Simulation summary

crystal	symmetry	system	theory	mean-field Néel temperature by the force theorem [K]
CrK2Mn2S4	Ibam, #72	transition: Néel	PBE force theorem, mean field	1459
LiFe6Ge6	P6/mmm	transition: Néel	PBE force theorem, mean field	1082